Simulation summary

We ran r2SCAN on tetragonal Ba₂IrPt₃Sb₄ (space group No. 115) and found that its energy above hull (E_hull) is 54 meV/atom, its cohesive energy of the solid is 4.63 eV/atom, its electronic DOS g(E_F) is 0.57 per eV per atom, its γ_bare is 13.4 mJ/(mol K²), its ρ is 10.6 g/cc and its E_form (SOC) is -0.763 eV/atom.
When orthorhombic Ge₄PdPt (space group No. 30) is calculated with r2SCAN, the energy above hull (E_hull) is 84 meV/atom, the cohesive energy of the solid is 4.44 eV/atom, the electronic DOS g(E_F) is 0.25 per eV per atom, the γ_bare is 3.60 mJ/(mol K²), the ρ is 9.10 g/cc and the E_form (SOC) is -0.218 eV/atom.
We ran r2SCAN on Sc4MgNi (space group F-43m) and found that its energy above hull (E_hull) is 18 meV/atom, its cohesive energy of the solid is 3.92 eV/atom, its electronic DOS g(E_F) is 0.97 per eV per atom, its γ_bare is 13.68 mJ/(mol K²) and its ρ is 3.37 g/cc.
We ran r2SCAN on orthorhombic As₂CuLa (space group No. 42) and found that its energy above hull (E_hull) is 0.0 meV/atom, its cohesive energy of the solid is 4.39 eV/atom, its electronic DOS g(E_F) is 0.17 per eV per atom, its γ_bare is 1.64 mJ/(mol K²) and its ρ is 6.98 g/cc.